Simulation summary

At the LDA level, Ga2B2As3Sb (space group P3m1, #156) (+2% biaxial strain in the (10-10) plane, other dimensions held) shows a density of electronic states g(E) within roughly 0.2 eV on either side of the Fermi level of 0.187 states/eV per atom. According to r2SCAN, CuSnSbTe (space group R3m, #160) has a density of electronic states g(E) within roughly 0.2 eV on either side of the Fermi level of 0.119 states/eV per atom.